DFT results

| formula | symmetry | system | method | remark | result |
|---|---|---|---|---|---|
| (110) Heusler GaIr2Mn surface | - | - | RPBE | - | adsorption energy of atomic hydrogen at the GGA-RPBE level -0.60 eV |
| Sc3Pt4Sn4 | Immm | - | r2SCAN | - | unscreened plasma frequency 2.52 eV; v_F,rms 3.49 ×10⁵ m/s; ρ_0λ product 30.2 ×10⁻¹⁶ Ω m²; lowest Drude plasma frequency 1.77 eV; largest principal plasma frequency 3.22 eV; product of bulk resistivity and mean free path (ρ_0λ) along the optimal axis 21.3 ×10⁻¹⁶ Ω m² |
| C13H15N3O2 | P-1 | - | r²SCAN+rVV10 | - | shear elastic modulus 6.5 GPa; Young's modulus 17.1 GPa; Poisson's coefficient ν 0.31; density 1.44 g/cm^3; bulk modulus (K) 13.2 GPa; A^U 5.5 |
| Cs2RbBi2Br9 | P321 | - | r²SCAN+rVV10 | - | energy above the convex hull 10 meV atom⁻¹; cohesive energy (E_coh) 2.88 eV/atom; density 4.70 g/cm^3; formation energy per atom including spin-orbit coupling -1.347 eV/atom |
| NiPtTe4 | P2/m | - | r²SCAN+rVV10 | - | unscreened free-electron (Drude) plasma energy 4.07 eV; smallest principal value of unscreened ħω_p 3.86 eV; position of the lowest plasmon resonance 18.69 eV; −Re(ε)/Im(ε) at a wavelength of 633 nm 0.44; total solar absorptance of an opaque surface 35 %; daylight transmittance of a 10 nm film 21 % |
| HfMnTi4 | P-1 | - | r2SCAN | - | volume per atom 17 Å³/atom |
| IrSbS | Pca21 | (100) surface, 12.1 Å film | HSE06 | - | calculated minimum direct energy gap 0.907 eV |
| Al2S2Se2Sr | Cccm | at a temperature of 300 K | r²SCAN+rVV10 | - | lattice thermal conductivity κ_L 2.8 W/(m·K); lattice thermal conductivity without isotope scattering 2.8 W/(m·K); lattice thermal conductivity of a polycrystal with 100 nm grains 2.0 W/(m·K); lattice thermal diffusivity α_L 1.9 mm²/s; volumetric heat capacity at constant volume 1.48 MJ/(m³ K); heat-capacity-weighted anharmonic linewidth (% of frequency) 1.6 |
| Ti5Si3/AlAs (001) stack | - | - | r²SCAN with HSE06 band edges | this method failed a lab check: a barrier's change between two contacts on one III–V crystal; this method failed a lab check: a barrier's change between two nitrides or other such compounds on Si or Ge | n-type barrier height 0.92 eV; p-type barrier height 1.08 eV |
| Mg2SrZn2 | I4/mmm | - | MS2 | - | density of electronic states g(E) within roughly 0.2 eV on either side of the Fermi level 0.599 states/eV per atom |
| AgAl4Cu8 | Pmm2 | - | r2SCAN | - | unscreened plasma frequency 5.59 eV; v_F,rms 8.15 ×10⁵ m/s; ρ_0λ product 13.7 ×10⁻¹⁶ Ω m²; lowest Drude plasma frequency 3.90 eV; largest principal plasma frequency 6.81 eV; product of bulk resistivity and mean free path (ρ_0λ) along the optimal axis 9.98 ×10⁻¹⁶ Ω m² |
| CrSnO4 | Cmmm | (100) surface, ending in O over CrSnO2 | r2SCAN | - | half the trace of the surface stress tensor (tensile positive) 1.0 N/m |
| K2Pd2CoS4 | Fmmm | (110) surface, 7.9 Å film | PBEsol | - | magnetic moment per atom 0.3 μ_B/atom |
| Ba12Sb5P2 | C2/m | - | r²SCAN+rVV10 | - | first-neighbor distance r(Ba–P) 3.12 Å; first-neighbor distance r(Ba–Sb) 3.44 Å |
| Lu0.65Bi0.35VO4 | I4_1/a | substitutionally disordered alloy | r2SCAN | - | volume per atom 12 Å³/atom |
| shandite Co3S2Sn2 | - | neutral Co-site vacancy, Co-rich chemical potentials | r2SCAN | - | formation energy without structural relaxation 1.03 eV; change in net magnetic moment -2.8 Bohr magnetons |